Calculated properties

## O6Ta2Ti in P4_2/mnm
r2SCAN results
formation energy per atom: -3.04 eV per atom

## ordered Hf0.5Zr0.5TiFeRu in P-4m2
r²SCAN-L results
remark: doubtful: it includes the strain energy of another functional's geometry
formation energy per atom: -0.46 eV per atom

## Cd3MgS4Te2Zn2 in Cm
r2SCAN results
formation energy per atom: -0.84 eV per atom

## Ca3OZn in I4/mcm
r2SCAN results
formation energy per atom: -1.34 eV per atom

## In2LaS4 in Cmcm
r2SCAN results
formation energy per atom: -1.30 eV per atom

## Cu4Pd5 in I4/mmm
r²SCAN+SOC results
remark: doubtful: it includes the strain energy of another functional's geometry
formation energy per atom: -0.09 eV per atom

## C13H17BCl2N2 in Cc
r²SCAN+rVV10 results
formation energy per atom: -0.18 eV per atom

## C9H10N2O4S in P2_1
r²SCAN+rVV10 results
formation energy per atom: -0.34 eV per atom